When Zr4Ni2Ga5 (#10) is calculated with r2SCAN, the conventional cell volume (11 atoms) is 189.4 Å³ and the volume per atom is 17.22 Å³.

When Zn2Ti3O8 (P21/c) is calculated with r2SCAN, the conventional cell volume is 343.5 Å³ and the number of formula units Z is 2.

We ran SevenNet-l3i5 (machine-learned potential) on BaSc2ZrO6 (#121) and found that its conventional cell volume is 265.7 Å³, its number of atoms in the cell is 20 and its volume per atom is 13.28 Å³.

We ran PET-MAD-S 1.6 (machine-learned potential) on ordered Hf0.5Zr0.5O2 (#119) and found that its conventional cell volume is 170.6 Å³ and its number of atoms in the cell is 12.

When BaSrAuSb (#216) is calculated with r²SCANh, the conventional cell volume is 528.6 Å³ and the number of formula units Z is 4.

When Au5Sn (R32) is calculated with r2SCAN, the conventional cell volume (hexagonal axes) is 331.0 Å³, the number of formula units Z is 3 and the volume per atom is 18.39 Å³.

We ran r²SCAN+rVV10 on BaSnPoO6 (#149) and found that its conventional cell volume (9 atoms) is 148.9 Å³.

We ran AM05 on Ti (#191) and found that its conventional cell volume (3 atoms) is 49.27 Å³.

When Zr2CoGe (#11) is calculated with r²SCAN+rVV10, the conventional cell volume is 140.9 Å³ and the number of formula units Z is 2.

We ran r²SCAN+U on BaMoO3 (#8) and found that its conventional cell volume (30 atoms) is 436.8 Å³.

We ran PBE on CSi5 (#156) and found that its conventional cell volume is 101.9 Å³ and its number of formula units Z is 1.

We ran SevenNet-0+D3(BJ) (machine-learned potential) on TiO2 (anatase) and found that its conventional cell volume (12 atoms) is 138.2 Å³ and its volume per atom is 11.52 Å³.